Task: estimate the G0W0 with spin-orbit coupling result for Sr3Hf2O7 (Ccce).
Answer: calculated energy gap 6.2 eV

Q: What does r2SCAN+rVV10 with HSE06 band edges give for a hexagonal V2AlC(0001) contact on cubic Rb3AuO(110) (remark: this method failed a lab check: a barrier's change between two metals on one substrate)?
A: The Schottky barrier to the conduction band is 0.62 eV and the Schottky barrier to the valence band is 0.35 eV.

Task: estimate the r2SCAN result for InAlPAs (Pmm2) (under uniaxial strain of +0.75% in the [001] direction) (remark: without LO-TO splitting).
Answer: highest phonon wavenumber at q = 0 (without LO–TO splitting) 414 1/cm

Task: estimate the r2SCAN+rVV10 result for MnTiSe3 (P21/m).
Answer: volume 22 Å3/atom

Q: What does r2SCAN give for LaGaAsBi (C2221) (at 1 GPa)?
A: The distance from La to its farthest first-shell neighbor is 3.488 Å and the volume strain ε_V is -1.500 %.

Q: What does PET-OMat-S (machine-learned potential) give for the (001) facet of WPd4 (I4/m) (5.7 Å slab)?
A: The surface energy is 2.0 J/m^2.

Q: What does r2SCAN give for gadolinium orthoarsenate (I41/a) (lattice parameters set to GdTaO4 values)?
A: The total magnetic moment per atom is 1.2 μ_B/atom.

Q: What does r2SCAN+rVV10 give for C16H15F3N2S (P-1)?
A: The d_NN(H–N) is 1.01 Å, the d_NN(C–H) is 1.08 Å, the d_NN(C–F) is 1.34 Å, the d_NN(C–N) is 1.34 Å, the shortest C–C bond length is 1.39 Å and the d_NN(C–S) is 1.69 Å.

Task: estimate the r2SCAN+rVV10 with HSE06 band edges result for the P_S defect in Se2S (C2) (defect formation energy minimized over growth conditions).
Answer: E_f(q = +1, E_F = E_VBM) 2.12 eV, E_f(q = 0, E_F = E_VBM) 1.45 eV and E_f(q = -1, E_F = E_VBM) 2.27 eV

Task: estimate the r2SCAN result for Ca3Ir4Ga4 (I-43m).
Answer: DOS at the Fermi level (SOC included) 0.43 per eV per atom

Task: estimate the PBE0 result for S_O-S_O in m-hafnia (remark: the host may rearrange around S_O–S_O(+8); S_O–S_O(+8) may not be converged; a level of S_O–S_O may be missing).
Answer: binding energy of the complex (energy released on pairing) for S_O⁴⁺ + S_O⁴⁺ → (S_O-S_O)⁸⁺ -1.54 eV

Task: estimate the r2SCAN+rVV10 result for NbMoS4 (Pm).
Answer: conduction-band mass along the layers 0.72 m0, electron effective mass for density of states calculations 3.0 m0, conduction band effective density of states N_c at 300 K 1.3e+20 cm⁻³, ΔE to next CB (same spin) 1.68 eV, hole effective mass 1.1 m0 and hole mass m_h along the layers 0.75 m0